First-principles data

compound	space group	theory	unscreened Drude plasma frequency ħω_p [eV]	smallest principal value of unscreened ħω_p [eV]	first (lowest) plasmon energy [eV]	plasmonic quality factor −ε_1/ε_2 at 633 nm	solar-weighted absorptance of an optically thick sample [%]	daylight transmission at 10 nm thickness [%]
hexagonal Pd₆Sn₂P	#189	r2SCAN	4.20	3.98	14.51	0.15	42	20